First-principles data

a switching path (energies and Berry phases in r2SCAN+U) predicts that Li₂Mg₉HfW₄O₂₄ (R3, rhombohedral) has an ideal switching field of 45.8 MV/cm.